First-principles data

[PBE] HgZnSTe (Pmm2): unit cell volume = 111.9 Å³, number of formula units Z = 1
[r2SCAN] Pd8GeSb2 (Immm): unit cell volume = 363.2 Å³, number of formula units Z = 2
[optB86b-vdW] Sc2TaNbGe2 (P-4m2): unit cell volume = 113.3 Å³, number of atoms in the cell = 6, volume per atom = 18.89 Å³
[r2SCAN] KNaPtF6 (P312): unit cell volume (Z = 1) = 152.8 Å³
[r2SCAN] Ca3Ir4Si4 (I-43m): unit cell volume (Z = 2) = 408.8 Å³
[WC] Co3Mn2Ru2Ni (P-4m2): unit cell volume = 90.19 Å³, number of atoms in the cell = 8
[PET-MAD-S 1.6 (machine-learned potential)] SnSe2 (Fdd2): unit cell volume (Z = 8) = 757.7 Å³
[PBEsol] ZrFeH (Pmma): unit cell volume (6 atoms) = 66.84 Å³
[MACE-MPA-0 (machine-learned potential)] Zr2CrAg (P4/mmm) (remark: doubtful: it relaxed to a cell whose proportions differ from the given one's by over 8%): unit cell volume = 75.30 Å³, number of formula units Z = 1
[r2SCAN+rVV10] KHgAs (Cmcm): unit cell volume (Z = 4) = 374.4 Å³
[LDA] Pb2TcO4 (I4/mmm): unit cell volume = 188.8 Å³, number of atoms in the cell = 14
[r2SCAN+rVV10] Mg2CdO3 (P-3m1): unit cell volume (6 atoms) = 62.52 Å³
[r2SCAN] CsNa3Hg (P21/m): unit cell volume = 429.5 Å³, number of atoms in the cell = 10, volume per atom = 42.95 Å³
[r2SCAN] Be2AlAsSe2 (Pmn21): unit cell volume (Z = 2) = 229.4 Å³
[PBEsol] PtCuTi (F-43m): unit cell volume = 190.5 Å³, number of atoms in the cell = 12
[r2SCAN+U] LiVCl3 (P6322): unit cell volume (Z = 2) = 203.1 Å³
[PBEsol] Pb3SnSe2Te2 (Pmmm): unit cell volume (8 atoms) = 244.4 Å³
[r2SCAN+rVV10] AuGe2SiAs3 (R3m): unit cell volume (hexagonal axes, 21 atoms) = 470.4 Å³
[r2SCAN+U] Ba2FeRhO6 (Fm-3m): unit cell volume = 515.6 Å³, number of atoms in the cell = 40
[r2SCAN] Rh5CuAl6 (Immm): unit cell volume (Z = 2) = 316.8 Å³, volume per atom = 13.20 Å³
[r2SCAN] Fe3Pt (Immm): unit cell volume = 103.3 Å³, number of atoms in the cell = 8
[HSE06] AcCuSO6 (P312): unit cell volume = 108.4 Å³, number of atoms in the cell = 9
[PBEsol] Cu2Sb-type MnAlGe: unit cell volume (Z = 2) = 86.30 Å³
[r2SCAN] Mn4BC (P4/mbm): unit cell volume (24 atoms) = 202.3 Å³
[r2SCAN] Nb8Cd (I4/mmm): unit cell volume = 329.2 Å³, number of atoms in the cell = 18
[HSE06] BeCd2ZnS4 (R3m): unit cell volume (hexagonal axes) = 507.5 Å³, number of formula units Z = 3
[PET-OMAD-S+D3(BJ) (machine-learned potential)] PbSi5N8 (Pm): unit cell volume (Z = 1) = 156.3 Å³
[SevenNet-0 (machine-learned potential)] Co5Fe2 (C2/m): unit cell volume = 154.5 Å³, number of atoms in the cell = 14
[r2SCAN+rVV10] CsCl-type CsBr (Pm-3m): unit cell volume = 77.36 Å³, number of formula units Z = 1
[r2SCAN+rVV10] RbAg2TaS4 (Ama2): unit cell volume = 867.8 Å³, number of formula units Z = 4
[HSE06+D3] MgIn2S4 (Imma): unit cell volume = 597.8 Å³, number of formula units Z = 4
[r2SCAN] Rh2TiAl (I4/mmm): unit cell volume (8 atoms) = 112.2 Å³, volume per atom = 14.02 Å³